When CsSnI2Br perovskite [P4/mmm] is calculated with r2SCAN+rVV10, the EFG tensor eigenvalue Vzz for Cs is -0.40 ×10²¹ V/m², the asymmetry parameter η of the Cs EFG tensor is 0.00, the absolute value of eQV_zz/h at the cesium nucleus is 0.033 MHz, the highest ν_NQR(Cs) is 0.007 MHz, the EFG tensor eigenvalue Vzz for Sn is 1.23 ×10²¹ V/m² and the asymmetry parameter η of the Sn EFG tensor is 0.00.

We ran r2SCAN+rVV10 on Rb₂CoPt₂Se₄ [C2/m] and found that its EFG tensor eigenvalue Vzz for Rb is -3.81 ×10²¹ V/m², its asymmetry parameter η of the Rb EFG tensor is 0.09, its absolute value of eQV_zz/h at the rubidium nucleus is 12.3 MHz, its highest ν_NQR(Rb) is 6.16 MHz, its EFG tensor eigenvalue Vzz for Co is 10.4 ×10²¹ V/m² and its asymmetry parameter η of the Co EFG tensor is 0.43.

We ran r2SCAN+U+rVV10 on Rb₂CuVCl₆ [P3̄m1] and found that its EFG tensor eigenvalue Vzz for Cl is -7.36 ×10²¹ V/m², its asymmetry parameter η of the Cl EFG tensor is 0.94, its absolute value of eQV_zz/h at the chlorine nucleus is 14.5 MHz and its highest ν_NQR(Cl) is 8.27 MHz.

We ran r2SCAN+rVV10 on NaTl2AcBr6 [P21/c] and found that its EFG tensor eigenvalue Vzz for Ac is 3.93 ×10²¹ V/m² and its asymmetry parameter η of the Ac EFG tensor is 0.59.

We ran r2SCAN+rVV10 on C₁₅H₁₉ClO₃ [P1̄] and found that its EFG tensor eigenvalue Vzz for Cl is 34.5 ×10²¹ V/m², its asymmetry parameter η of the Cl EFG tensor is 0.16, its absolute value of eQV_zz/h at the chlorine nucleus is 68.2 MHz and its highest ν_NQR(Cl) is 34.3 MHz.

When La₂CoIrO₆ [P2₁/c] is calculated with r2SCAN+U, the EFG tensor eigenvalue Vzz for La is -8.05 ×10²¹ V/m², the asymmetry parameter η of the La EFG tensor is 0.89, the absolute value of eQV_zz/h at the lanthanum nucleus is 40.1 MHz, the highest ν_NQR(La) is 7.87 MHz, the EFG tensor eigenvalue Vzz for Co is 9.85 ×10²¹ V/m² and the asymmetry parameter η of the Co EFG tensor is 0.10.

We ran r²SCAN on Mg₃Pd₁₂Bi [P4/mmm] and found that its EFG tensor eigenvalue Vzz for Bi is 6.01 ×10²¹ V/m², its asymmetry parameter η of the Bi EFG tensor is 0.00, its absolute value of eQV_zz/h at the bismuth nucleus is 61.3 MHz and its highest ν_NQR(Bi) is 10.2 MHz.

We ran r²SCAN on ScNiP2 [P4/nmm] and found that its EFG tensor eigenvalue Vzz for Sc is -0.51 ×10²¹ V/m², its asymmetry parameter η of the Sc EFG tensor is 0.00, its absolute value of eQV_zz/h at the scandium nucleus is 2.73 MHz, its highest ν_NQR(Sc) is 0.586 MHz, its EFG tensor eigenvalue Vzz for Ni is 3.43 ×10²¹ V/m² and its asymmetry parameter η of the Ni EFG tensor is 0.00.

When LaRuZn [P2₁/c] is calculated with r²SCAN, the EFG tensor eigenvalue Vzz for La is -5.51 ×10²¹ V/m², the asymmetry parameter η of the La EFG tensor is 0.82, the absolute value of eQV_zz/h at the lanthanum nucleus is 27.5 MHz, the highest ν_NQR(La) is 5.46 MHz, the EFG tensor eigenvalue Vzz for Ru is 9.36 ×10²¹ V/m² and the asymmetry parameter η of the Ru EFG tensor is 0.63.

When TlCaLaCl6 [P-31c] is calculated with r2SCAN+rVV10, the EFG tensor eigenvalue Vzz for La is 3.64 ×10²¹ V/m², the asymmetry parameter η of the La EFG tensor is 0.00, the absolute value of eQV_zz/h at the lanthanum nucleus is 18.1 MHz, the highest ν_NQR(La) is 3.89 MHz, the EFG tensor eigenvalue Vzz for Cl is -2.95 ×10²¹ V/m² and the asymmetry parameter η of the Cl EFG tensor is 0.25.

We ran r²SCAN on La4MgIn2 [R-3m] and found that its EFG tensor eigenvalue Vzz for Mg is -0.23 ×10²¹ V/m², its asymmetry parameter η of the Mg EFG tensor is 0.00, its absolute value of eQV_zz/h at the magnesium nucleus is 1.11 MHz, its highest ν_NQR(Mg) is 0.334 MHz, its EFG tensor eigenvalue Vzz for In is -1.32 ×10²¹ V/m² and its asymmetry parameter η of the In EFG tensor is 0.00.

We ran r²SCAN on CaRu₂Ga₃ [Cmcm] and found that its EFG tensor eigenvalue Vzz for Ca is -2.77 ×10²¹ V/m², its asymmetry parameter η of the Ca EFG tensor is 0.57, its absolute value of eQV_zz/h at the calcium nucleus is 2.74 MHz, its highest ν_NQR(Ca) is 0.566 MHz, its EFG tensor eigenvalue Vzz for Ru is -10.2 ×10²¹ V/m² and its asymmetry parameter η of the Ru EFG tensor is 0.00.

When Sr2CoTeO6 [P21/c] is calculated with r2SCAN+U, the EFG tensor eigenvalue Vzz for Sr is -3.96 ×10²¹ V/m², the asymmetry parameter η of the Sr EFG tensor is 0.53, the absolute value of eQV_zz/h at the strontium nucleus is 29.2 MHz, the highest ν_NQR(Sr) is 4.76 MHz, the EFG tensor eigenvalue Vzz for Co is 8.71 ×10²¹ V/m² and the asymmetry parameter η of the Co EFG tensor is 0.10.

We ran r²SCAN on Cu₁₂Sb₃AsS₁₆ [Amm2] and found that its EFG tensor eigenvalue Vzz for As is -0.47 ×10²¹ V/m², its asymmetry parameter η of the As EFG tensor is 0.74, its absolute value of eQV_zz/h at the arsenic nucleus is 3.51 MHz and its highest ν_NQR(As) is 1.91 MHz.

We ran r²SCAN on Na₁₄Mg₂O₉ [P3̄] and found that its EFG tensor eigenvalue Vzz for Mg is -0.129 ×10²¹ V/m², its asymmetry parameter η of the Mg EFG tensor is 0.00, its absolute value of eQV_zz/h at the magnesium nucleus is 0.622 MHz and its highest ν_NQR(Mg) is 0.186 MHz.

When La6RhBi2 [P-62m] is calculated with r2SCAN+rVV10, the EFG tensor eigenvalue Vzz for Rh is 11.2 ×10²¹ V/m², the asymmetry parameter η of the Rh EFG tensor is 0.34, the EFG tensor eigenvalue Vzz for Bi is 4.15 ×10²¹ V/m², the asymmetry parameter η of the Bi EFG tensor is 0.96, the absolute value of eQV_zz/h at the bismuth nucleus is 42.4 MHz and the highest ν_NQR(Bi) is 6.51 MHz.

We ran r²SCAN on Ba2MgAu2 [Ibam] and found that its EFG tensor eigenvalue Vzz for Ba is -1.31 ×10²¹ V/m², its asymmetry parameter η of the Ba EFG tensor is 0.96, its absolute value of eQV_zz/h at the barium nucleus is 7.49 MHz, its highest ν_NQR(Ba) is 4.28 MHz, its EFG tensor eigenvalue Vzz for Mg is 0.63 ×10²¹ V/m² and its asymmetry parameter η of the Mg EFG tensor is 0.14.

When Sr₂P₄O₁₂·6H₂O [P1̄] is calculated with r²SCAN, the EFG tensor eigenvalue Vzz for Sr is 2.60 ×10²¹ V/m², the asymmetry parameter η of the Sr EFG tensor is 0.12, the absolute value of eQV_zz/h at the strontium nucleus is 19.1 MHz and the highest ν_NQR(Sr) is 3.19 MHz.

We ran r²SCAN on TlBS₂ [R3̄m] and found that its EFG tensor eigenvalue Vzz for Tl is 11.2 ×10²¹ V/m², its asymmetry parameter η of the Tl EFG tensor is 0.90, its EFG tensor eigenvalue Vzz for B is 0.49 ×10²¹ V/m², its asymmetry parameter η of the B EFG tensor is 0.38, its absolute value of eQV_zz/h at the boron nucleus is 0.477 MHz and its highest ν_NQR(B) is 0.244 MHz.

When TiCo₄Zn [F4̄3m] is calculated with r²SCAN, the EFG tensor eigenvalue Vzz for Ti is 0.00 ×10²¹ V/m², the EFG tensor eigenvalue Vzz for Co is -5.05 ×10²¹ V/m², the asymmetry parameter η of the Co EFG tensor is 0.00, the absolute value of eQV_zz/h at the cobalt nucleus is 51.2 MHz, the highest ν_NQR(Co) is 11.0 MHz and the EFG tensor eigenvalue Vzz for Zn is 0.00 ×10²¹ V/m².

When Sc₅Pd₂As [I4/mcm] is calculated with r²SCAN, the EFG tensor eigenvalue Vzz for As is 4.89 ×10²¹ V/m², the asymmetry parameter η of the As EFG tensor is 0.00, the absolute value of eQV_zz/h at the arsenic nucleus is 36.8 MHz and the highest ν_NQR(As) is 18.4 MHz.

When Zr₃Zn₃Al [Imm2] is calculated with r²SCAN, the EFG tensor eigenvalue Vzz for Al is 2.13 ×10²¹ V/m², the absolute value of eQV_zz/h at the aluminum nucleus is 7.56 MHz and the highest ν_NQR(Al) is 2.26 MHz.

We ran r2SCAN+rVV10 on La₄HfAs₅ [I4] and found that its EFG tensor eigenvalue Vzz for La is 4.21 ×10²¹ V/m², its asymmetry parameter η of the La EFG tensor is 0.26, its absolute value of eQV_zz/h at the lanthanum nucleus is 21.0 MHz, its highest ν_NQR(La) is 4.46 MHz, its EFG tensor eigenvalue Vzz for Hf is 20.1 ×10²¹ V/m² and its asymmetry parameter η of the Hf EFG tensor is 0.00.

We ran r2SCAN+U+rVV10 on NaCu2MnBr6 [C2/c] and found that its EFG tensor eigenvalue Vzz for Na is 0.19 ×10²¹ V/m², its asymmetry parameter η of the Na EFG tensor is 0.75, its absolute value of eQV_zz/h at the sodium nucleus is 0.488 MHz, its highest ν_NQR(Na) is 0.266 MHz, its EFG tensor eigenvalue Vzz for Cu is 2.60 ×10²¹ V/m² and its asymmetry parameter η of the Cu EFG tensor is 0.52.